DFT results

Formula & Space group & Functional & Relative weight of the Wigner coherence term in κ$_{lat}$ at room temperature (BTE with the HSE06 hybrid functional) [%] & HSE06 mean relative line width of the phonon modes at room temperature from the Peierls-Boltzmann equation [%] \\
\hline
PbVO3 & P4mm & Boltzmann equation in the hybrid HSE06 & 1.58 & 1.91 \\